Calculated properties

Within r2SCAN, Ac4PdO7 in C2/m, monoclinic is found to have an energy above the convex hull of 0.0 meV/atom, a cohesion energy of 6.31 eV atom⁻¹, a ρ of 9.16 g/cm^3 and a formation enthalpy with spin-orbit coupling of -3.136 eV atom⁻¹. C7H9Cl2GaN in C2/m was studied in r2SCAN+rVV10, where its energy above the convex hull equals 115 meV/atom, its cohesion energy equals 4.56 eV atom⁻¹ and its ρ equals 1.75 g/cm^3. AgVO3·H2O in Pnma was studied in r2SCAN+rVV10, where its energy above the convex hull equals 57 meV/atom, its cohesion energy equals 4.54 eV atom⁻¹ and its ρ equals 4.01 g/cm^3. alpha-Hf2O(PO4)2 was studied in r2SCAN, where its energy above the convex hull equals 0.0 meV/atom, its cohesion energy equals 6.59 eV atom⁻¹, its ρ equals 5.51 g/cm^3 and its formation enthalpy with spin-orbit coupling equals -3.118 eV atom⁻¹.